Calculated properties

- AgAsTeO6 (P-31c): r2SCAN meta-GGA D_calc 5.82 g/cm3, energy relative to the most stable decomposition products -27 meV per atom, E_coh 3.77 eV atom⁻¹
- MgZnBeTe3 (Cc), Li on Be's site: r2SCAN+rVV10, against HSE06's band edges (remark: with a trapped carrier that spread in a larger cell) dopant acceptor ionisation energy from the valence-band edge 0.20 eV, deepest defect energy level (above the VBM or below the CBM, whichever is closer) 0.20 eV
- NbW (001) surface (P4/nmm), 19.4 Å slab: DFT-LDA average DOS within approximately ±0.2 eV of the Fermi level 0.998 states/eV per atom
- Mg30MnNbO32 (P4/mmm): r2SCAN+U ΔE to next VB (same spin) 0.00 eV, energy separation between the spin-up and spin-down valence-band maxima 2.14 eV
- Sc6NiRu2Ir3 (C2/m): HISS cell volume per atom 16.2 Å³ per atom
- Pt2AgZn6 (C2/m): r2SCAN meta-GGA first-neighbor distance r(Pt–Zn) 2.66 Å, first-neighbor distance r(Ag–Zn) 2.69 Å
- Cu2Be4SiO8 (P42/mcm): r2SCAN+U net magnetic moment μ 0.00 μ_B/atom
- NaCl-type LuN(100) on a TiO2(100) (P42/mnm) substrate: r2SCAN+rVV10 with HSE06 band edges valence band step from TiO2 to LuN 2.84 eV, conduction band step from TiO2 to LuN 0.532 eV
- In2Bi (I4/mmm): r2SCAN+rVV10 real part of the dielectric function at 633 nm -25, dielectric loss factor ε″ at 633 nm wavelength 23
- H4NF-I, under 9 GPa pressure: HSE06+BSE Eb (lowest direct exciton) 1.494 eV, excitation energy of the lowest-lying bright excitonic state 7.181 eV, refractive index at 589 nm including excitonic effects 1.461; vs observed: H4NF (solid, P63mc) at ambient pressure: refractive index = 1.315 (at 589 nm)
- BeSe0.631Te0.369 (F-43m), random substitutional alloy: r2SCAN meta-GGA E_form -0.73 eV atom⁻¹
- ScRh6SiAs3 (P-6m2): r2SCAN meta-GGA ε2^inter(3 eV) 16, ε2^inter(5 eV) 9.8
- monoclinic ZrO2 (P21/c), Si-Sr pair (Si_Zr–Sr_Zr): HSE06 hybrid DFT (remark: a level of Si_Zr–Sr_Zr may be missing) binding energy of the complex for Fermi level in the middle of the gap (positive means attraction) 0.88 eV
- CaAgSb (Pnma): r2SCAN meta-GGA calculated Eg (direct) 0.584 eV
- Sc3AsS2 (Immm): r2SCAN meta-GGA C44 45.1 GPa, C55 97.3 GPa, C66 46.0 GPa
- Y2HfS5 (001) surface (Pnma): band alignment in G0W0 (on r2SCAN's bands) surface G₀W₀ ionization energy (IE) of the lowest-energy facet 7.18 eV, EA (G0W0, most stable surface) 4.85 eV
- SrCd(SO4)2 (P-3): r2SCAN meta-GGA density-of-states mass of conduction electrons 0.61 m_0, effective density of states at the conduction band edge at 300 K 1.2e+19 cm⁻³, E_CB2 − E_CB1 2.96 eV, mh* 3.2 m_0, valence band DOS mass 6.4 m_0, effective density of states in the valence band at 300 K 4.1e+20 cm⁻³
- LaIn2 (Imma): r2SCAN meta-GGA average vibrational frequency of the lanthanum atoms 91 1/cm, average vibrational frequency of the indium atoms 97 1/cm
- MgAu2F12 (P-4m2), under 1.5 GPa pressure: r2SCAN+D3(BJ) volumetric change -4.901 %
- MgPtAuIn (P4mm): r2SCAN meta-GGA first-neighbor distance r(Mg–Pt) 2.78 Å, first-neighbor distance r(Mg–Au) 2.82 Å, first-neighbor distance r(Pt–In) 2.82 Å
- CeCuSb2 (P4/nmm): r2SCAN meta-GGA average Ce Bader charge 1.49 e, average Cu Bader charge -0.10 e, average Sb Bader charge -0.70 e
- ZnAl2Se4 (I-4): r2SCAN meta-GGA ion-clamped dielectric constant (r²SCAN) 5.71
- NiMn2Fe3(PO4)6 (P1): r2SCAN+U spin splitting between the valence band edges 0.18 eV, absolute difference between majority- and minority-spin CBM energies 2.32 eV
- CaMgMnF6 (10-11) surface (P-31c), outermost layer F (out of MgF), subsurface F, Mn and MgF, from the bulk band edges: r2SCAN+U conduction band minimum below the vacuum level 1.97 eV